Q: What does r²SCAN+rVV10 give for C13H14MnNO3 (space group C2)?
A: The E_f is -0.2 eV atom⁻¹.

Task: estimate the r2SCAN result for cubic MgRh₂Ga (space group Fm-3m, No. 225).
Answer: E_f -0.7 eV atom⁻¹

Task: estimate the r2SCAN result for orthorhombic LaNiZn₃ (space group Cmcm, No. 63).
Answer: E_f -0.3 eV atom⁻¹

Task: estimate the PBEsol result for monoclinic Cr₆In₆P₂N (space group C2/m, No. 12).
Answer: E_f 0.0 eV atom⁻¹